Calculated properties

Mg6Cu16Si7-type Mn₆Ni₁₆Ge₇
functional: DFT (PBE)
remark: other calculations of this phase find no net moment
net magnetic moment: 23.11 μB per formula unit

TaNbTiVSe₈ (P1̄)
functional: vdW-DF-C09
remark: another spin order may be lower
net magnetic moment: 1.98 μB per formula unit